{"formula": "GeSiSe3", "sg": "No. 12", "case": "absolute temperature 600 K", "xc": "r2SCAN+rVV10", "frequency below which phonons contribute 50% of κL in 100 nm grains [1/cm]": 66, "frequency below which phonons contribute 90% of κL in 100 nm grains [1/cm]": 139}
{"formula": "MgZr2Co2", "sg": "No. 127", "xc": "DFT (r2SCAN)", "remark": "With all its spins parallel, the crystal lies 36 meV per spin above this order in r2SCAN, which is far more than in the model. So its spins don't follow the model, and none of these values can be relied on", "antiferromagnetic ordering temperature [K]": 309, "magnetic transition temperature (MFA) [K]": 393, "Curie–Weiss θ [K]": 348, "magnon band width [meV]": 222, "maximum magnon velocity v_max [km/s]": 22, "slowest magnon speed [km/s]": 14}
{"formula": "Zr2NiAl3", "sg": "No. 166", "xc": "r2SCAN+rVV10", "average volume per atom [Å³/atom]": 16.5}
{"formula": "Pr3Os", "sg": "Pnma", "xc": "DFT (r2SCAN)", "resistivity–mean free path product along the worst axis [×10⁻¹⁶ Ω m²]": 37.6}
{"formula": "Hf3Ta2W2B6C4", "sg": "No. 187", "xc": "DFT (r2SCAN)", "density ρ [g/cm³]": 13.10, "energy relative to competing phases [meV atom⁻¹]": 146, "E_coh [eV/atom]": 7.60, "density of states at the Fermi energy [per eV per atom]": 0.30}
{"formula": "VSbO5", "sg": "No. 15", "xc": "DFT (r2SCAN)", "magnitude of the Sb quadrupole coupling constant [MHz]": 172, "highest Sb NQR frequency [MHz]": 50.9}
{"formula": "PuRu2Sn", "sg": "No. 225", "xc": "DFT (r2SCAN)", "nearest-neighbour Pu–Ru distance [Å]": 2.86, "nearest-neighbour Ru–Sn distance [Å]": 2.86}
{"formula": "Mg5Ag5Ga2", "sg": "No. 12", "xc": "DFT (r2SCAN)", "density ρ [g/cm³]": 6.17}
{"formula": "La2Pd3InSn4", "sg": "No. 115", "xc": "DFT (r2SCAN)", "average Bader charge of La [e]": 1.56, "average Bader charge of Pd [e]": -0.96, "average Bader charge of In [e]": 0.09, "average Bader charge of Sn [e]": -0.08}
{"formula": "Sr2FeMoO6", "sg": "I4/m", "case": "(001) surface, ending in FeMoO4 over Sr2O2", "xc": "DFT (r2SCAN)", "vacuum work function [eV]": 4.02}
{"formula": "InSe", "sg": "No. 139", "xc": "r2SCAN + SOC", "remark": "The undoped crystal's own electrons and holes change the coefficient by 10 μV/K or more up to 10²⁰ per cm³ at 300 K, up to 10²⁰ at 600 K and up to 10²⁰ at 900 K, and the second set's often at heavier doping and lower temperature too. Those values, of which some even have their sign reversed, hang on the overlap, and on giving electrons and holes the same relaxation time. r2SCAN can close a real gap. HSE06 gives these bands a gap of 0.13 eV", "intrinsic S at T = 300 K (DOS scattering model) [uV/K]": -21, "intrinsic S at T = 600 K (DOS scattering model) [uV/K]": -45, "intrinsic S at T = 900 K (DOS scattering model) [uV/K]": -62}
{"formula": "body-centered tetragonal In(101)/rhombohedral Ti5Al2C3(0001) stack", "xc": "r2SCAN+rVV10", "ideal work of separation [J m-2]": 2.98, "shortest nearest-neighbour distance across the interface [Å]": 2.86, "ΔΦ (In relative to Ti5Al2C3) [eV]": -0.800}
{"formula": "CrV15Si8O56", "sg": "No. 1", "xc": "DFT (r2SCAN)", "density ρ [g/cm³]": 2.98, "energy relative to competing phases [meV atom⁻¹]": 70, "E_coh [eV/atom]": 5.92}
{"formula": "MnInTeO6", "sg": "No. 7", "xc": "r2SCAN+U", "Curie–Weiss θ [K]": 20}
{"formula": "La3MgPd8", "sg": "R3m", "xc": "DFT (r2SCAN)", "average volume per atom [Å³/atom]": 19.4}
{"formula": "Y3RuGa3Sn2", "sg": "No. 189", "xc": "DFT (r2SCAN)", "unscreened Drude plasma frequency ħω_p [eV]": 1.92, "minimum Drude plasma frequency over polarization directions [eV]": 1.60, "lowest-energy plasmon [eV]": 14.16, "αs (opaque sample) [%]": 48, "visible transmittance T_vis at a film thickness of 10 nm [%]": 21, "hyperbolic window width [eV]": 0.00}